Computed values

Y$_{0.9}$Si$_{0.1}$O$_{1.55}$/GaN insulator-semiconductor interface
functional: DFT (r2SCAN)
remark: a learned potential made the glass
insulator density: 4.807 g/cc
high-frequency dielectric constant of the insulator: 3.648

Ba$_2$Pd$_{12}$P$_7$ [P$\bar{3}$]
functional: DFT (r2SCAN)
formation energy per atom: -0.65 eV per atom

KNi(SeO$_4$)$_2$ [P$\bar{1}$]
functional: r²SCAN+U
formation energy per atom: -1.03 eV per atom

CsLiHgF$_4$ [P2$_1$/m]
functional: DFT (r2SCAN)
electron density-of-states effective mass: 0.69 mₑ
effective density of states in the conduction band at 300 K: 1.4e+19 cm^-3
energy separation between the two lowest conduction bands: 2.08 eV
hole effective mass: 17 mₑ
valence-band density-of-states effective mass: 19 mₑ
hole effective density of states (Nv) at 300 K: 2e+21 cm^-3